Q: What does r2SCAN give for tetragonal ZrRhPdGa in I-4m2, no. 119?
A: The density of states at the Fermi energy is 0.15 per eV per atom.

Q: What does r2SCAN give for hexagonal SrPdAg<sub>4</sub> in P-6m2, no. 187?
A: The density of states at the Fermi energy is 0.29 per eV per atom.